DFT results

1. BaCu2Se2 [I4/mmm], elements: metals: r2SCAN (remark: another defect is cheaper) energy of the cheapest swap of two unlike atoms 2.57 eV
2. LiCaTmF6 [P42nm], Ca on Tm's site: r²SCAN with HSE06 band edges (remark: further charges may be stable) zero phonon line (electron capture at charge 0) 6.28 eV, relaxation energy (electron capture at charge 0) 2.05 eV, mean phonon energy (electron capture at charge 0) 41 meV, lower bound on the Huang Rhys factor (electron capture at charge 0) 49.5, classical barrier to nonradiative capture (electron capture at charge 0) 2.19 eV, emission peak if radiative (electron capture at charge 0) 4.24 eV
3. anatase-type tin dioxide: LDA theoretical band gap 1.18 eV; vs measured: SnO2 (rutile, P42/mnm): band gap = 3.5 eV
4. tristrontium magnesium disilicate [C2/c, monoclinic]: r2SCAN net moment 0.00 μB/atom
5. GdThAu2 [Pmn21]: r2SCAN states at Fermi level with spin-orbit coupling 0.82 per eV per atom
6. P1 S2 Se2 Y1 [P-1, triclinic], holes: HSE06 + spin-orbit coupling highest power factor over relaxation time (300 K) 9.3 ×10¹⁰ W/(m K² s), highest power factor over relaxation time (600 K) 18 ×10¹⁰ W/(m K² s), highest power factor over relaxation time (900 K) 23 ×10¹⁰ W/(m K² s)
7. C15b CaMgNi<sub>4</sub>, (111)-oriented surface: r2SCAN surface energy 1.51 J/m2
8. MgZn3Se4 [I-42m], Al on Zn's site, site 2b at 0 0 0.5, in the growth that favours it most: r²SCAN with HSE06 band edges formation energy with Fermi level at valence band top (charge +1) -1.75 eV, formation energy with Fermi level at valence band top (charge 0) 0.90 eV
9. Ge1 Rb2 Te4 U1 [P2/m, monoclinic]: r²SCAN+rVV10 theoretical band gap 0.46 eV
10. double perovskite IrZnLa₂O₆: r2SCAN effective density of valence states at 300 K 2.1e+20 per cm³, distance to the next valence band of its spin 0.00 eV, distance to the valence top of the other spin 0.09 eV
11. In1 Sc1 Zr3 [Cmcm, orthorhombic]: r2SCAN site moments (Sc) 0.08 μB
12. ordered Cd<sub>0.2</sub>Zn<sub>0.8</sub>Se [R3m, rhombohedral], Zn self-interstitial: HSE06 (remark: further charges may be stable) transition level above valence band (+2/+1) 1.83 eV, transition level below conduction band (+2/+1) 0.07 eV, transition level above valence band (+1/0) 1.89 eV, transition level below conduction band (+1/0) 0.02 eV
13. CaLa2SnN [P4/mmm]: HSE06 density of states within about 0.4 eV of the Fermi level 0.366 states/eV per atom
14. In1 Ir3 Sc4 [P4/mmm, tetragonal]: r2SCAN energy of formation -0.91 eV/atom
15. Au2 F8 Sn1, sheet: HSE06 theoretical widest gap near the Fermi level 3.326 eV, theoretical gap between filled and empty levels 3.326 eV
16. Pb2GaAlS5 [Cmc21]: r2SCAN mean Bader charge (Pb) 1.10 e, mean Bader charge (Ga) 1.30 e, mean Bader charge (Al) 2.33 e, mean Bader charge (S) -1.17 e
17. CaMg2Rh [Cmcm]: r2SCAN volume 22.2 Å³/atom
18. Co1 Cu1 Rh4 Ti6 [I4/mmm, tetragonal]: BEEF-vdW density of states within about 0.4 eV of the Fermi level 1.207 states/eV per atom, spin polarisation near the Fermi level 8.36 %, largest spin moment on one atom 1.181 μB
19. NiAs-type iron mononitride [P6<sub>3</sub>/mmc, hexagonal]: r2SCAN energy of formation 0.02 eV/atom
20. Cu2 La2 Si1 [Cmmm, orthorhombic]: r2SCAN volume 22.1 Å³/atom
21. ZrIr [Pm-3m]: revTPSS spin moment of Ir 0.00 μB
22. As1 Ca1 S3 [P2<sub>1</sub>/c, monoclinic]: r2SCAN electron density of states mass 2.4 m_e, effective density of conduction states at 300 K 9.2e+19 per cm³, distance to the next conduction band 0.11 eV, hole mass 2.6 m_e, hole density of states mass 7.3 m_e, effective density of valence states at 300 K 5e+20 per cm³
23. Cs2 Se3 V1 [Cmcm, orthorhombic], (111)-oriented surface: r2SCAN surface ionization energy 3.48 eV
24. Mo2 V9 [C2/m, monoclinic]: r2SCAN nearest neighbours (V–Mo) 2.52 Å, nearest neighbours (V–V) 2.55 Å